{"compound": "orthorhombic Ti2Zn2In", "space_group": "Cmmm", "method": "PBEsol+DMFT at 600 K with a fixed double counting", "proportion of states on the magnetic ions at the poorer edge of the DMFT band gap, defined as 0 if the gap is absent or set by a broad band [%]": 0.00, "electronic heat capacity coefficient by DMFT [mJ/(mol K²)]": 11.10}
{"compound": "rhombohedral CaGa3(BO3)4", "space_group": "R32", "method": "r2SCAN", "distance to the convex hull [meV per atom]": 62, "cohesive energy [eV/atom]": 5.88, "density of states at the Fermi energy [per eV per atom]": 0.20, "γ_bare [mJ/(mol K²)]": 9.6, "D_calc [g/cm³]": 4.14}
{"compound": "Fe14IrGa", "space_group": "Cmmm", "method": "r2SCAN", "distance to the convex hull [meV per atom]": 12, "cohesive energy [eV/atom]": 4.77, "density of states at the Fermi energy [per eV per atom]": 0.50, "γ_bare [mJ/(mol K²)]": 18.9, "D_calc [g/cm³]": 8.94, "ΔHf (incl. SOC) [eV/atom]": -0.069}
{"compound": "ScMg2Pt2", "space_group": "Pmmn", "method": "r2SCAN", "distance to the convex hull [meV per atom]": 77, "cohesive energy [eV/atom]": 4.66, "density of states at the Fermi energy [per eV per atom]": 0.44, "γ_bare [mJ/(mol K²)]": 5.15, "D_calc [g/cm³]": 8.37, "ΔHf (incl. SOC) [eV/atom]": -0.867}
{"compound": "monoclinic Mo2As3", "space_group": "C2/m", "system": "+1% uniaxial deformation along [001]", "method": "PBEsol+DMFT", "electronic specific-heat coefficient γ [mJ/(mol K²)]": 4.815}
{"compound": "orthorhombic CaPd6In5", "space_group": "Cmmm", "method": "r2SCAN", "distance to the convex hull [meV per atom]": 21, "cohesive energy [eV/atom]": 3.85, "density of states at the Fermi energy [per eV per atom]": 0.32, "γ_bare [mJ/(mol K²)]": 9.0, "D_calc [g/cm³]": 9.65}
{"compound": "trigonal DyV2O6", "space_group": "P-31m", "method": "PBEsol+DMFT", "electronic specific-heat coefficient γ [mJ/(mol K²)]": 60.669}
{"compound": "orthorhombic Hf6CoPt2", "space_group": "Amm2", "method": "r2SCAN", "distance to the convex hull [meV per atom]": 90, "cohesive energy [eV/atom]": 6.59, "density of states at the Fermi energy [per eV per atom]": 0.86, "γ_bare [mJ/(mol K²)]": 18.27, "D_calc [g/cm³]": 14.7, "ΔHf (incl. SOC) [eV/atom]": -0.574}
{"compound": "Mo2GaC", "space_group": "C2/m", "method": "r2SCAN", "distance to the convex hull [meV per atom]": 88, "cohesive energy [eV/atom]": 5.51, "density of states at the Fermi energy [per eV per atom]": 0.52, "γ_bare [mJ/(mol K²)]": 4.88, "D_calc [g/cm³]": 8.54, "lab value": "Mo2GaC (P63/mmc): density = 8.79 g/cm³ (theoretical density from lattice parameters)"}
{"compound": "hexagonal NaRh3B", "space_group": "P6/mmm", "method": "PBEsol+DMFT", "electronic specific-heat coefficient γ [mJ/(mol K²)]": 13.565}
{"compound": "Ca7Sn6", "space_group": "Pnma", "method": "r2SCAN", "distance to the convex hull [meV per atom]": 11, "cohesive energy [eV/atom]": 3.37, "density of states at the Fermi energy [per eV per atom]": 0.50, "γ_bare [mJ/(mol K²)]": 15.2, "D_calc [g/cm³]": 4.14, "ΔHf (incl. SOC) [eV/atom]": -0.745}
{"compound": "MoRu2Zn", "space_group": "P4/mmm", "method": "r2SCAN", "distance to the convex hull [meV per atom]": 45, "cohesive energy [eV/atom]": 4.99, "density of states at the Fermi energy [per eV per atom]": 0.64, "γ_bare [mJ/(mol K²)]": 6.00, "D_calc [g/cm³]": 10.76}
{"compound": "trigonal BiAlS2", "space_group": "P3m1", "method": "r2SCAN+rVV10", "distance to the convex hull [meV per atom]": 34, "cohesive energy [eV/atom]": 3.98, "density of states at the Fermi energy [per eV per atom]": 0.12, "γ_bare [mJ/(mol K²)]": 1.12, "D_calc [g/cm³]": 5.86, "ΔHf (incl. SOC) [eV/atom]": -0.855}
{"compound": "monoclinic YMnZn11", "space_group": "C2/m", "method": "r2SCAN", "distance to the convex hull [meV per atom]": 28, "cohesive energy [eV/atom]": 2.02, "density of states at the Fermi energy [per eV per atom]": 0.22, "γ_bare [mJ/(mol K²)]": 6.6, "D_calc [g/cm³]": 7.23}
{"compound": "cubic ZrRu3C", "space_group": "Pm-3m", "method": "r2SCAN", "distance to the convex hull [meV per atom]": 30, "cohesive energy [eV/atom]": 6.81, "density of states at the Fermi energy [per eV per atom]": 0.27, "γ_bare [mJ/(mol K²)]": 3.25, "D_calc [g/cm³]": 9.99}
{"compound": "alpha-LiAlSi2O6", "method": "r2SCAN", "heat capacity at constant volume (50 K) [J/(mol K)]": 11, "heat capacity at constant volume (100 K) [J/(mol K)]": 46, "heat capacity at constant volume (200 K) [J/(mol K)]": 115, "heat capacity at constant volume (298 K) [J/(mol K)]": 158, "heat capacity at constant volume (600 K) [J/(mol K)]": 215, "heat capacity at constant volume (1000 K) [J/(mol K)]": 235, "lab value": "heat capacity = 76 cal/(mol K) for Li2Al2Si4O12 (spodumene, 298 K)"}
{"compound": "rhombohedral Bi6TaO12", "space_group": "R-3", "method": "r2SCAN", "distance to the convex hull [meV per atom]": 48, "cohesive energy [eV/atom]": 4.51, "density of states at the Fermi energy [per eV per atom]": 0.49, "γ_bare [mJ/(mol K²)]": 22.0, "D_calc [g/cm³]": 9.27, "ΔHf (incl. SOC) [eV/atom]": -1.429}
{"compound": "Pd13Bi3", "space_group": "Amm2", "method": "r2SCAN", "distance to the convex hull [meV per atom]": 25, "cohesive energy [eV/atom]": 3.94, "density of states at the Fermi energy [per eV per atom]": 0.41, "γ_bare [mJ/(mol K²)]": 15.7, "D_calc [g/cm³]": 12.47, "ΔHf (incl. SOC) [eV/atom]": -0.139}
{"compound": "SrPd4In", "space_group": "F-43m", "method": "r2SCAN", "distance to the convex hull [meV per atom]": 88, "cohesive energy [eV/atom]": 3.96, "density of states at the Fermi energy [per eV per atom]": 0.44, "γ_bare [mJ/(mol K²)]": 6.24, "D_calc [g/cm³]": 9.23}
{"compound": "tetragonal BaSrTi2N4", "space_group": "P4mm", "method": "r2SCAN", "heat capacity at constant volume (50 K) [J/(mol K)]": 30.4, "heat capacity at constant volume (100 K) [J/(mol K)]": 72.0, "heat capacity at constant volume (200 K) [J/(mol K)]": 127.2, "heat capacity at constant volume (298 K) [J/(mol K)]": 156.0, "heat capacity at constant volume (600 K) [J/(mol K)]": 185.6, "heat capacity at constant volume (1000 K) [J/(mol K)]": 194.4}
{"compound": "rhombohedral MgRu4Ga3", "space_group": "R-3m", "method": "PBEsol+DMFT", "electronic specific-heat coefficient γ [mJ/(mol K²)]": 26.096}
{"compound": "cubic YScAgAu", "space_group": "F-43m", "method": "r2SCAN", "distance to the convex hull [meV per atom]": 45, "cohesive energy [eV/atom]": 4.19, "density of states at the Fermi energy [per eV per atom]": 0.62, "γ_bare [mJ/(mol K²)]": 5.84, "D_calc [g/cm³]": 8.46, "ΔHf (incl. SOC) [eV/atom]": -0.601}
{"compound": "tetragonal La8Ge5S", "space_group": "I-4", "method": "r2SCAN", "distance to the convex hull [meV per atom]": 39, "cohesive energy [eV/atom]": 4.97, "density of states at the Fermi energy [per eV per atom]": 0.70, "γ_bare [mJ/(mol K²)]": 23.1, "D_calc [g/cm³]": 6.21}
{"compound": "cubic VCrMnGe", "space_group": "F-43m", "system": "-1.2% uniaxial deformation along [110]", "method": "PBEsol+DMFT", "electronic specific-heat coefficient γ [mJ/(mol K²)]": 17.324}